First-principles data

| crystal | symmetry | theory | cell volume V [Å³] | number of formula units Z |
|---|---|---|---|---|
| B4TiZr | Immm, No. 71 | GGA-PBEsol | 111.5 | 2 |